Computed values

DFT-HSE06 gives Li3SF (space group R-3c) a calculated least direct gap of 5.95 eV. r2SCAN+rVV10 gives BeLiCl3 (space group C2/m) (gap: HSE06, wavelength: 589, thickness: 500) a calculated Kane energy of the transition across the least direct gap of 0.00 eV. DFT-r2SCAN gives Au4Dy3Pr2 (space group P63/mcm) (remark: 4f moments left out) a magnetic moment of 0.00 μB per atom. DFT-PBEsol predicts that epsilon-FeSi (space group P213) (pressure: 1.5 GPa) (remark: doubtful: the gap is so narrow that the bands may be crossed or inverted) has a calculated band gap of 0.13 eV. In the lab, FeSi (cubic, P213) at ambient pressure shows a band gap of 0.06 eV (approximate, below 100 K; gap closes at higher temperature).